Computed values

We ran DFT (r2SCAN) on Fe$_{3}$InGe$_{2}$ (P6/mmm) and found that its reflectivity at 450 nm is 49 %, its reflectivity at 550 nm is 57 %, its reflectivity at 633 nm is 53 % and its reflectivity at 650 nm is 54 %.